Compound; Symmetry; Method; Remark; Result
ScNi3Si2; C2/m; DFT (r2SCAN); the magnetic order is undecided; "maximum on-site magnetic moment 0.17 μ_B; volume magnetization μ0M 0.03 T; unsigned degree of spin polarisation at EF 5 %; magnetic energy difference ΔE = E_other − EFM (lowest-energy other order) 3 meV per magnetic atom"
orthorhombic LaO(O₃); Pmn2₁; r2SCAN+rVV10; the magnetic order is undecided; "maximum on-site magnetic moment 0.31 μ_B; volume magnetization μ0M 0.17 T; magnetic energy difference ΔE = E_other − EFM (lowest-energy other order) 0.0 meV per magnetic atom"
rhombohedral TaVGe₂; R3; DFT (r2SCAN); -; "maximum on-site magnetic moment 1.00 μ_B; volume magnetization μ0M 0.00 T; unsigned degree of spin polarisation at EF 0.00 %"
V4O5; I4/m; r2SCAN+U; -; "maximum on-site magnetic moment 1.78 μ_B; volume magnetization μ0M 0.00 T; magnetic energy difference ΔE = E_other − EFM (lowest-energy other order) -214 meV per magnetic atom"